First-principles data

With r2SCAN, we obtain for L12 TiPd3 (Pm-3m) a cell volume (Z = 1) of 59.17 Å³. With r2SCAN, we obtain for PbZrHf₂Ba₄O₁₂ (I4/mmm) a unit cell volume (Z = 2) of 596.4 Å³.